Calculated properties

r²SCAN+rVV10 run on Bi₂O₃ (Pbcn) (remark: elastically unstable) finished: second-order elastic constant C11 = 39.3 GPa, second-order elastic constant C12 = 31.1 GPa, second-order elastic constant C13 = 40.0 GPa, second-order elastic constant C22 = 102 GPa, second-order elastic constant C23 = 56.4 GPa, second-order elastic constant C33 = 98.3 GPa
r2SCAN run on monoclinic Cu2SiS3 (Cc) finished: second-order elastic constant C46 = -1.8 GPa
r2SCAN run on Ti5Zn2In (I4/mmm) finished: second-order elastic constant C11 = 156 GPa, second-order elastic constant C12 = 91.8 GPa, second-order elastic constant C13 = 89.9 GPa, second-order elastic constant C33 = 139 GPa, second-order elastic constant C44 = 92.4 GPa, second-order elastic constant C66 = 91.6 GPa
r2SCAN run on CoBe (Pm3̄m) finished: second-order elastic constant C11 = 308 GPa, second-order elastic constant C12 = 158 GPa, second-order elastic constant C44 = 162 GPa
r²SCAN+rVV10 run on LiTl₂PaS₄ (P2/m) finished: second-order elastic constant C44 = 29.3 GPa, second-order elastic constant C55 = 24.9 GPa, second-order elastic constant C66 = 16.6 GPa, second-order elastic constant C15 = -12.0 GPa, second-order elastic constant C25 = 7.8 GPa, second-order elastic constant C35 = -6.4 GPa
r2SCAN run on BaLaGe₂ (Cmcm) finished: second-order elastic constant C44 = 25.3 GPa, second-order elastic constant C55 = 49.3 GPa, second-order elastic constant C66 = 31.0 GPa
r²SCAN+rVV10 run on ZrTe₂S (P2₁/m) finished: second-order elastic constant C46 = 1.9 GPa
r2SCAN run on SrCa2Ag6 (P6/mmm) finished: second-order elastic constant C11 = 91.9 GPa, second-order elastic constant C12 = 59.3 GPa, second-order elastic constant C13 = 29.0 GPa, second-order elastic constant C33 = 43.5 GPa, second-order elastic constant C44 = 18.5 GPa
r²SCAN+rVV10 run on AgAl₅Te₈ (C2) finished: second-order elastic constant C46 = 0.0 GPa
r²SCAN+U run on TiF₃ (Cmmm) finished: second-order elastic constant C44 = 19.9 GPa, second-order elastic constant C55 = 9.5 GPa, second-order elastic constant C66 = 108 GPa
r2SCAN run on Ca3In (P63/mmc) finished: second-order elastic constant C11 = 46.0 GPa, second-order elastic constant C12 = 25.2 GPa, second-order elastic constant C13 = 9.7 GPa, second-order elastic constant C33 = 67.6 GPa, second-order elastic constant C44 = 20.4 GPa
r2SCAN run on Sr₃Ca₄Ag₄ (Immm) finished: second-order elastic constant C44 = 10.1 GPa, second-order elastic constant C55 = 12.0 GPa, second-order elastic constant C66 = 15.2 GPa
r2SCAN run on La₂Rh₃Au (R3̄m) finished: second-order elastic constant C11 = 197 GPa, second-order elastic constant C12 = 99.9 GPa, second-order elastic constant C13 = 107 GPa, second-order elastic constant C33 = 210 GPa, second-order elastic constant C44 = 33.7 GPa, second-order elastic constant C14 = 11.5 GPa
r²SCAN+rVV10 run on C₁₆H₂₄Br₂O₈ (P1̄) finished: second-order elastic constant C24 = 0.7 GPa, second-order elastic constant C25 = -5.5 GPa, second-order elastic constant C26 = 2.0 GPa, second-order elastic constant C34 = -1.9 GPa, second-order elastic constant C35 = 2.1 GPa, second-order elastic constant C36 = -4.9 GPa
r2SCAN run on MgCo5Zn7 (Imm2) finished: second-order elastic constant C11 = 228 GPa, second-order elastic constant C12 = 82.8 GPa, second-order elastic constant C13 = 51.7 GPa, second-order elastic constant C22 = 232 GPa, second-order elastic constant C23 = 44.1 GPa, second-order elastic constant C33 = 234 GPa
r2SCAN run on La₇Rh₅ (C2/m) finished: second-order elastic constant C11 = 89.9 GPa, second-order elastic constant C12 = 51.4 GPa, second-order elastic constant C13 = 40.5 GPa, second-order elastic constant C22 = 91.8 GPa, second-order elastic constant C23 = 39.2 GPa, second-order elastic constant C33 = 85.4 GPa
r2SCAN run on La₂MgCSb (P4/mmm) finished: second-order elastic constant C11 = 143 GPa, second-order elastic constant C12 = 28.9 GPa, second-order elastic constant C13 = 42.2 GPa, second-order elastic constant C33 = 129 GPa, second-order elastic constant C44 = 52.8 GPa, second-order elastic constant C66 = 31.4 GPa
r2SCAN run on V2RuRh3 (P2/m) finished: second-order elastic constant C11 = 456 GPa, second-order elastic constant C12 = 157 GPa, second-order elastic constant C13 = 170 GPa, second-order elastic constant C22 = 474 GPa, second-order elastic constant C23 = 143 GPa, second-order elastic constant C33 = 479 GPa
r2SCAN run on ZrAuZn₁₁ (C2/m) finished: second-order elastic constant C44 = 80.0 GPa, second-order elastic constant C55 = 67.2 GPa, second-order elastic constant C66 = 64.0 GPa, second-order elastic constant C15 = 2.2 GPa, second-order elastic constant C25 = 1.2 GPa, second-order elastic constant C35 = 3.1 GPa
r2SCAN run on Sr2La3PaN6 (C2/m) finished: second-order elastic constant C46 = -15.8 GPa
r²SCAN+U run on BaSrInWO₆ (C2/c) finished: second-order elastic constant C46 = 0.5 GPa
r²SCAN+rVV10 and r²SCAN run on Ag₂HgSI₂ (Cmc2₁) finished: second-order elastic constant C11 = 41.5 GPa, second-order elastic constant C12 = 29.5 GPa, second-order elastic constant C13 = 25.8 GPa, second-order elastic constant C22 = 36.5 GPa, second-order elastic constant C23 = 20.0 GPa, second-order elastic constant C33 = 45.1 GPa
r²SCAN+rVV10 run on Y₂Te₂S (Ibam) finished: second-order elastic constant C11 = 109 GPa, second-order elastic constant C12 = 51.2 GPa, second-order elastic constant C13 = 34.2 GPa, second-order elastic constant C22 = 132 GPa, second-order elastic constant C23 = 31.1 GPa, second-order elastic constant C33 = 84.1 GPa
r²SCAN+rVV10 run on C₄H₅EuN₂O₇S (P2₁/c) finished: second-order elastic constant C11 = 64.2 GPa, second-order elastic constant C12 = 9.5 GPa, second-order elastic constant C13 = 20.0 GPa, second-order elastic constant C22 = 95.8 GPa, second-order elastic constant C23 = 18.2 GPa, second-order elastic constant C33 = 85.8 GPa